Computed values

crystal, method, remark, computed E_g including tail states [eV]
amorphous Si58Mg37Ti5 oxide, hybrid DFT (HSE06), a learned potential made the glass, 4.688
a-Si0.87Al0.13O1.2N0.49, hybrid DFT (HSE06), a learned potential made the glass, 4.821